Simulation summary

We ran HSE06+D3 on C13H9BrN2O2Te [P2_1/c] and found that its cell volume V is 1283 Å³, its number of formula units Z is 4 and its volume per atom is 11.45 Å³.
When CaCoGe [P4/nmm] is calculated with r²SCAN, the cell volume V (6 atoms) is 114.5 Å³.